Computed values

DFT-r2SCAN predicts that the AlCu (010) surface (Pnma) (terminated by AlCu over AlCu) has a tensile surface stress τ averaged over in-plane directions of 3.7 N/m.
DFT-r2SCAN predicts that the (10-11) surface of Nb10Si6C (P-31m) (ending in Nb over NbSi) has a tensile surface stress τ averaged over in-plane directions of 1.5 N/m.